Computed values

At the r²SCAN level, CaAl3 in Pmmn shows a free-carrier plasma frequency of 4.76 eV, a root-mean-square Fermi velocity of 7.24 ×10⁵ m/s, a product of resistivity and mean free path of 17.0 ×10⁻¹⁶ Ω m², an ωp,min of 2.73 eV, an ωp,max of 5.68 eV and a resistivity × MFP along the best axis of 13.1 ×10⁻¹⁶ Ω m².
According to r2SCAN+rVV10, cubic AuBi in Fm-3m has a free-carrier plasma frequency of 9.70 eV, a root-mean-square Fermi velocity of 13.9 ×10⁵ m/s and a product of resistivity and mean free path of 7.45 ×10⁻¹⁶ Ω m².